DFT results

DyCo₂Ge₂ (space group I4/mmm, tetragonal) by HSE06 (remark: other calculations of this phase find no net moment) → total magnetic moment 5.07 μB/formula unit
Mn₂PdIn (space group F4̄3m, cubic) by PBEsol → total magnetic moment per formula unit 0.46 μB
MgFe₂ (space group Fd3̄m, cubic) by r²SCAN → magnetic moment 5.00 μB per formula unit
Eu3MnO6 (space group R-3) by r2SCAN+U → magnetic moment per formula unit 19.0 μB
Mg₁₇Sb₄Te₁₁ (space group Imm2, orthorhombic) by r2SCAN+rVV10 → net magnetic moment per f.u. 0.00 Bohr magnetons
LiAlCr3VO8 (space group R3m) by r2SCAN+U (remark: the magnetic order is undecided) → magnetic moment 0.00 μB/formula unit
dicesium hexachloroplutonate (space group Fm3̄m, cubic) by r2SCAN+rVV10 → total spin moment 0.00 μB per formula unit
lawrencite (ferrous chloride) by vdW-DF-cx (remark: in its own antiferromagnetic order) → total spin moment 0.00 μB/formula unit
CrNi₃As₂ (space group Ibam, orthorhombic) by r2SCAN+rVV10 (remark: another spin order may be lower) → total magnetic moment 2.64 μB/formula unit
CoFe (space group C2/m) by TPSS → magnetic moment 4.41 μB per formula unit
PrMg₅Hg₂ (space group Immm, orthorhombic) by r²SCAN (remark: 4f moments left out) → total magnetic moment per formula unit 0.00 μB
Ba3YInSb4 (space group Pnnm) by r²SCAN → total spin moment 0.00 μB/formula unit
Ba₂CuSi₂O₇ (space group P4̄2₁m, tetragonal) by r2SCAN0 (remark: other calculations of this phase find no net moment) → total magnetic moment 1.00 μB/formula unit
Lu₂Zn₂O₅ (space group I4₁/a, tetragonal) by r²SCAN → total spin moment 0.00 μB per formula unit
Nb₂RhH₂ (space group I4/mmm, tetragonal) by PBE → net magnetic moment 0.00 μB per formula unit
YbYI₅ (space group C2/m, monoclinic) by r2SCAN+rVV10 → net magnetic moment 0.00 μB per formula unit
Zr3ZnC (space group Cmcm) by r²SCAN → total spin moment 0.00 μB/formula unit
potassium tetratitanate (space group C2/m, monoclinic) by r2SCAN+rVV10 → magnetic moment 0.00 μB/formula unit
Mo₅Re₂Os (space group Pmm2, orthorhombic) by r²SCAN → total spin moment 0.00 μB per formula unit
Co4P (space group P-421c) by r²SCAN → net magnetic moment 6.18 μB per formula unit
mercury(II) bromide iodide (space group Cm, monoclinic) by r2SCAN+rVV10 → net moment per formula unit 0.00 μB
chromium vanadate (space group Cmmm, orthorhombic) by PBEsol → net moment 3.00 μB/formula unit
TiFe₃Al₂ (space group P4/mmm, tetragonal) by MS2 (remark: another spin order may be lower) → net magnetic moment 1.56 μB/formula unit
YV₂O₆ (space group P3̄1m, trigonal) by r²SCAN (remark: another spin order may be lower) → magnetic moment 1.00 μB/formula unit
rhombohedral samarium oxyfluoride by HSE06 (remark: other calculations of this phase find no net moment) → net magnetic moment per f.u. 5.00 Bohr magnetons
Mg2PtO4 (space group Imma) by B3LYP → net moment per formula unit 0.00 μB
La₃UAs₄ (space group Pm3̄m, cubic) by r2SCAN+SOC (remark: doubtful: the cells may be in different spin or electronic states, so their differences needn't come from the stated change; another spin order may be lower) → net moment per formula unit 2.46 μB
TlTmS₂ (space group R3̄m, rhombohedral) by r²SCAN (remark: 4f moments left out) → magnetic moment 0.00 μB per formula unit
Cu2CoSnSe4 (space group I-42m) by PBEsol+SOC → net moment per formula unit 0.00 μB
IrNi₆Ag (space group P4/mmm, tetragonal) by r2SCAN+rVV10 (remark: another spin order may be lower) → total spin moment per formula unit 5.45 μB
Ag₂PO₃ (space group P3̄1m, trigonal) by r2SCAN+rVV10 → total spin moment 0.00 μB per formula unit
Sc₂CBr₂ (space group P3̄m1, trigonal) by HSE06+D3 → magnetic moment 0.00 μB/formula unit